Task: estimate the r2SCAN+rVV10 result for amorphous Hf46Al25Zr17Si12 oxide (remark: a learned potential made the glass; this method failed its lab check; its conductivities tend to be low).
Answer: κAF(600 K) 1.04 W/(m K)

Task: estimate the r2SCAN+rVV10 result for a-(In2O3)0.312(Ga2O3)0.312(ZnO)0.375 (remark: a learned potential made the glass; this method failed its lab check; its conductivities tend to be low).
Answer: κAF(100 K) 0.447 W/(m K), κAF(150 K) 0.581 W/(m K), κAF(200 K) 0.671 W/(m K), κAF(250 K) 0.732 W/(m K), κAF(400 K) 0.827 W/(m K) and κAF(500 K) 0.855 W/(m K)

Task: estimate the r2SCAN+rVV10 result for a-C0.54H0.46 (density 1.783 g/cm³) (remark: a learned potential made the glass; this method failed its lab check; its conductivities tend to be low).
Answer: κAF(600 K) 1.30 W/(m K)

Q: What does r2SCAN+rVV10 give for amorphous Ga26Sb20Te54 (remark: a learned potential made the glass; this method failed its lab check; its conductivities tend to be low)?
A: The κAF(100 K) is 0.137 W/(m K), the κAF(150 K) is 0.143 W/(m K), the κAF(200 K) is 0.145 W/(m K), the κAF(250 K) is 0.146 W/(m K), the κAF(400 K) is 0.148 W/(m K) and the κAF(500 K) is 0.148 W/(m K).

Q: What does r2SCAN+rVV10 give for a-N35Si65 (density 2.270 g/cm³) (remark: a learned potential made the glass; this method failed its lab check; its conductivities tend to be low)?
A: The κAF(100 K) is 0.380 W/(m K), the κAF(150 K) is 0.544 W/(m K), the κAF(200 K) is 0.651 W/(m K), the κAF(250 K) is 0.721 W/(m K), the κAF(400 K) is 0.825 W/(m K) and the κAF(500 K) is 0.856 W/(m K).

Task: estimate the r2SCAN+rVV10 result for amorphous Sb48Ge16Te36 (remark: a learned potential made the glass; this method failed its lab check; its conductivities tend to be low).
Answer: κAF(100 K) 0.137 W/(m K), κAF(150 K) 0.142 W/(m K), κAF(200 K) 0.144 W/(m K), κAF(250 K) 0.145 W/(m K), κAF(400 K) 0.146 W/(m K) and κAF(500 K) 0.147 W/(m K)

Q: What does r2SCAN+rVV10 give for a-SiO2-K2O-Na2O (molar ratio 66.7:19.3:14) (remark: a learned potential made the glass; this method failed its lab check; its conductivities tend to be low)?
A: The κAF(100 K) is 0.374 W/(m K), the κAF(150 K) is 0.469 W/(m K), the κAF(200 K) is 0.528 W/(m K), the κAF(250 K) is 0.569 W/(m K), the κAF(400 K) is 0.642 W/(m K) and the κAF(500 K) is 0.668 W/(m K).

Q: What does r2SCAN+rVV10 give for a-(In2O3)0.805(SnO2)0.165(ZnO)0.031 (remark: a learned potential made the glass; this method failed its lab check; its conductivities tend to be low)?
A: The κAF(600 K) is 0.915 W/(m K).

Task: estimate the r2SCAN+rVV10 result for amorphous Al59Ti29Hf12 oxide (remark: a learned potential made the glass; this method failed its lab check; its conductivities tend to be low).
Answer: κAF(600 K) 1.49 W/(m K)

Q: What does r2SCAN+rVV10 give for a-La0.54Hf0.46O1.37N0.24 (remark: a learned potential made the glass; this method failed its lab check; its conductivities tend to be low)?
A: The κAF(600 K) is 0.845 W/(m K).

Task: estimate the r2SCAN+rVV10 result for amorphous Zn74Ge26 oxide (remark: a learned potential made the glass; this method failed its lab check; its conductivities tend to be low).
Answer: κAF(600 K) 0.789 W/(m K)

Q: What does r2SCAN+rVV10 give for a-As45Se35S20 (remark: a learned potential made the glass; this method failed its lab check; its conductivities tend to be low)?
A: The κAF(600 K) is 0.154 W/(m K).

Task: estimate the r2SCAN+rVV10 result for a-Si0.64C0.1N0.18H0.08 (density 2.535 g/cm³) (remark: a learned potential made the glass; this method failed its lab check; its conductivities tend to be low).
Answer: κAF(600 K) 0.917 W/(m K)

Q: What does r2SCAN+rVV10 give for a-S82As18 (remark: a learned potential made the glass; this method failed its lab check; its conductivities tend to be low)?
A: The κAF(600 K) is 0.158 W/(m K).

Task: estimate the r2SCAN+rVV10 result for a-Ge50Se30Te20 (remark: a learned potential made the glass; this method failed its lab check; its conductivities tend to be low).
Answer: κAF(600 K) 0.185 W/(m K)

Q: What does r2SCAN+rVV10 give for a-Te43As26Ge21Se10 (remark: a learned potential made the glass; this method failed its lab check; its conductivities tend to be low)?
A: The κAF(600 K) is 0.137 W/(m K).